DFT results

Y6CoPd2 in P21/c, monoclinic by r2SCAN meta-GGA → unit-cell volume 471.4 Å³, number of formula units Z 2
V2ZrPd4Ge2Si2 in Immm by HSE06 hybrid DFT (remark: doubtful) → unit-cell volume 341.8 Å³, number of formula units Z 2, volume per atom 15.54 Å³
Sc3GaAl2N6 in Cm by MACE-MPA-0 (machine-learned potential) → unit-cell volume (Z = 2) 304.9 Å³, volume per atom 12.70 Å³
FeNi5 in P4/mmm, tetragonal by optB88-vdW → unit-cell volume 65.64 Å³, number of atoms in the cell 6
Cd3HgZnTe5 in P1, triclinic by Stillinger-Weber (force field) → unit-cell volume 654.4 Å³, number of atoms in the cell 20, volume per atom 32.72 Å³
WB2O6 in Cm, monoclinic by r2SCAN+rVV10 → unit-cell volume 220.7 Å³, number of atoms in the cell 18
MnFeB in Ima2, orthorhombic by r2SCAN meta-GGA → unit-cell volume (Z = 4) 113.4 Å³, volume per atom 9.450 Å³
Magnéli phase V6O11 by r2SCAN+U → unit-cell volume 344.1 Å³, number of formula units Z 2, volume per atom 10.12 Å³
Zn4Ga2O7 in P63/mmc, hexagonal by DFT (PBEsol) → unit-cell volume (Z = 2) 292.1 Å³
LaY3Al4 in P4/mmm, tetragonal by r2SCAN meta-GGA → unit-cell volume 195.8 Å³, number of formula units Z 1, volume per atom 24.47 Å³
Li3ZnGe in R3m, rhombohedral by r2SCAN meta-GGA → unit-cell volume (hexagonal axes) 217.1 Å³, number of atoms in the cell 15
LiPt2S3 in P63mc by r2SCAN+rVV10 → unit-cell volume 438.5 Å³, number of atoms in the cell 24
Cs2MgCdSbAs in I212121, orthorhombic by DFT-LDA → unit-cell volume (24 atoms) 752.3 Å³
LiAuO2 in Pmna, orthorhombic by DFT (PBE) → unit-cell volume 98.72 Å³, number of formula units Z 2, volume per atom 12.34 Å³
B1 magnesium telluride by r2SCAN meta-GGA → unit-cell volume (Z = 4) 210.0 Å³
Na5HCl4 in I4/mmm, tetragonal by DFT (PBEsol) → unit-cell volume (20 atoms) 417.8 Å³, volume per atom 20.89 Å³
Sc2NiCu in P4/mmm, tetragonal by r2SCAN meta-GGA → unit-cell volume (4 atoms) 64.96 Å³, volume per atom 16.24 Å³
InAl2Sb3 in C222, orthorhombic by r2SCAN+rVV10 → unit-cell volume 1482 Å³, number of atoms in the cell 48, volume per atom 30.87 Å³
Lu3NiAl3Ge2 in P-62m, hexagonal by r2SCAN meta-GGA → unit-cell volume (9 atoms) 162.6 Å³
MgBeMn2Ga4Mo3O16 in P3m1, trigonal by HSE06 hybrid DFT → unit-cell volume (Z = 1) 287.3 Å³
BaZnSn3 in I4mm, tetragonal by r2SCAN meta-GGA → unit-cell volume 286.9 Å³, number of formula units Z 2
trinickel tellurate in R3, rhombohedral by r2SCAN+U → unit-cell volume (hexagonal axes, 30 atoms) 312.9 Å³
MnPdS2 in R-3m, rhombohedral by PET-OMat-S (machine-learned potential) → unit-cell volume (hexagonal axes) 198.1 Å³, number of atoms in the cell 12, volume per atom 16.51 Å³
zirconium disulphide in P42/nmc, tetragonal by WC → unit-cell volume 120.4 Å³, number of formula units Z 2, volume per atom 20.07 Å³
Nb3AlC2 in P63/mmc, hexagonal by DFT (PBEsol) → unit-cell volume 158.4 Å³, number of formula units Z 2
BeF2 in I-42d by r2SCAN meta-GGA → unit-cell volume 150.0 Å³, number of formula units Z 4, volume per atom 12.50 Å³
NdBiI6 in C2, monoclinic by r2SCAN+rVV10 → unit-cell volume 708.3 Å³, number of atoms in the cell 16
Sn2STe3 in P3m1, trigonal by rev-vdW-DF2 → unit-cell volume 179.8 Å³, number of formula units Z 1, volume per atom 29.97 Å³
K2CoCrS4 in C2, monoclinic by r2SCAN meta-GGA → unit-cell volume 393.3 Å³, number of formula units Z 2, volume per atom 24.58 Å³
Sc5NiAg4 in P4/mmm, tetragonal by PET-OMat-S (machine-learned potential) → unit-cell volume (Z = 1) 193.8 Å³, volume per atom 19.38 Å³
CaPtAl11 in C2/m, monoclinic by r2SCAN meta-GGA → unit-cell volume (26 atoms) 445.6 Å³
YFeCoB2 in I-4m2 by DFT (PBEsol) → unit-cell volume 116.9 Å³, number of formula units Z 2